First-principles data

At the DFT-r2SCAN level, BaSr₃Zn₂ [C2/m, No. 12] shows a cohesive energy (E_coh) of 1.84 eV/atom and a volumetric mass density of 3.45 g cm⁻³.
At the DFT-r2SCAN level, Ca₂N₃W [P-1, No. 2] (at 600 kelvin) shows a median free path ℓ of the phonons that carry heat of 7.3 nm, a median v_g of heat-carrying phonons of 2.7 km s⁻¹ and a τ_median of heat-conducting phonons of 2.5 ps.
At the DFT-HSE06 level, TaSn2S2Se4 [P3m1] (remark: doubtful: it includes the strain energy of another functional's geometry) shows a heat of formation of -0.51 eV/atom.
According to r2SCAN+rVV10, BaSe₂ [I4₁/amd, No. 141] has an E_exf of 20.5 meV/Å^2, a per-atom exfoliation energy of 133 meV atom⁻¹, an exfoliation energy for a more favorable stacking order of 21.6 meV/Å^2 and a monolayer E_vac − E_VBM of 4.80 eV.
According to DFT-r2SCAN, Al₂Ga₃Sr₃ [Pnma, No. 62] has an orbital-resolved DOS at E_F for Sr 4d (eV⁻¹ per Sr atom) of 0.41, an orbital-resolved DOS at E_F for Ga 4s (eV⁻¹ per Ga atom) of 0.027, an orbital-resolved DOS at E_F for Ga 4p (eV⁻¹ per Ga atom) of 0.50 and an orbital-resolved DOS at E_F for Al 3p (eV⁻¹ per Al atom) of 0.19.
At the r2SCAN+rVV10 level, Pt₂Si₃(0001) on 1T'-MoTe₂(001) shows an interface separation energy of 0.91 J/m2, a shortest nearest-neighbour distance across the interface of 2.67 Å and a contact potential difference Φ(Pt₂Si₃) − Φ(MoTe₂) of -0.13 eV.
At the DD-RSH-CAM level, V_O in C₁₈H₆F₆N₂O₄ [P2₁/c, No. 14] (Wyck. 4e, frac. coords [0.18, 0.66, 0.31]) shows an acceptor ionization energy (0/-1) of 3.68 eV and an E_c − ε(0/-1) of 1.11 eV.
At the r2SCAN+U, with HSE06's ε∞ level, MnO₆Ti₂Zn [R3, No. 146] shows a static dielectric constant ε_0 of 31.9.